First-principles data

We ran SevenNet-0 (machine-learned potential) on Mg2LaNbO6 (R3) and found that its bulk elastic modulus is 112 GPa.
When Ca3Mn3N5 (P-1, #2) is calculated with r²SCAN, the bulk elastic modulus is 103 GPa.
We ran r2SCAN+U on Li3Ni4SbO8 (P-1, #2) and found that its bulk elastic modulus is 148 GPa.
When SrAg2S2 (I41/amd, #141) is calculated with r²SCAN, the bulk elastic modulus is 43 GPa.
When AcSBr (P21/c, #14) is calculated with r2SCAN+rVV10, the bulk elastic modulus is 34 GPa.
We ran r2SCAN+rVV10 on CuC6N2H4SCl (Ima2, #46) and found that its bulk elastic modulus is 22 GPa.
When Ti4O3N (Pm-3m, #221) is calculated with r²SCAN, the bulk elastic modulus is 230 GPa.
When Bi4Fe2O9 (P-421c, #114) is calculated with r2SCAN+U, the bulk elastic modulus is 72 GPa.
When Cd4As5P3 (P2, #3) is calculated with PET-OMAD-S (machine-learned potential), the bulk elastic modulus is 44 GPa.
We ran PET-OMAD-S (machine-learned potential) on CuAgSiSSe2 (P21, #4) and found that its bulk elastic modulus is 64 GPa.
When LaGeSi (Imma) is calculated with r²SCAN, the bulk elastic modulus is 75 GPa.
When Zr6AuBi2 (P-62m, #189) is calculated with r²SCAN, the bulk elastic modulus is 114 GPa.
When SrPdBi3 (Pmn21, #31) is calculated with r2SCAN+rVV10, the bulk elastic modulus is 57 GPa.
When C15 yttrium dialuminide is calculated with LAK, the bulk elastic modulus is 88 GPa. Experiment gives it a bulk modulus of 80 GPa.
When La3Ga2Si2 (C2/m, #12) is calculated with r²SCAN, the bulk elastic modulus is 59 GPa.
When NiPd3O6 (Cmmm, #65) is calculated with r2SCAN+U, the bulk elastic modulus is 204 GPa.